DFT results

## ZnGeN2 (010) (Pna21)/P (010) (Cmce)
r2SCAN+rVV10 results
interfacial work of separation: 0.550 J/m²
shortest nearest-neighbour distance across the interface: 1.72 Å
interface dipole Δ: -0.0201 eV

## bixbyite yttria, vacancy-mediated Be diffusion on the Y sublattice, charge state -4
r2SCAN results
remark: The guest and the vacancy have formal charges of one sign, so they may repel, and be kept together only by the definition
migration barrier in all three dimensions: 2.44 eV